DFT results

Formula, Theory, Valence band offset ΔE_v (positive if lower in the second layer) [eV], Computed energy gap of the first layer [eV], Computed energy gap of the second layer [eV]
"GaSb–Hg₀.₃₇₅Cd₀.₅Mg₀.₁₂₅Se heterointerface, strained to GaSb (110)", HSE06 + SOC, 1.22, 0.593, 0.923